Crystal; Symmetry; Functional; Result
Br7Mg2Rb2Tl; #139; r2SCAN+rVV10 shifted to the HSE06 gap; "static refractive index n(0) 1.83; electronic dielectric constant 3.36; refractive index n (λ = 589 nm) 1.88; zero-frequency electronic birefringence Δn(0) 0.001; Δn at 589 nm 0.002; V-number 28"
MnS2; #58; r2SCAN; "EFG tensor eigenvalue Vzz for Mn 1.45 ×10²¹ V/m²; EFG asymmetry parameter η at the Mn site 0.27; Mn NQCC (absolute value) 11.6 MHz; Mn NQR frequency ν_NQR (highest line) 3.43 MHz; EFG tensor eigenvalue Vzz for S -4.29 ×10²¹ V/m²; EFG asymmetry parameter η at the S site 0.85"
CsF2O2P; #62; HSE06; calculated Eg 7.25 eV
Ga2MnS4; #121; r2SCAN+SOC; "MCA constant 0.0067 MJ/m³; anisotropy energy E_ani 0.0063 meV per magnetic atom"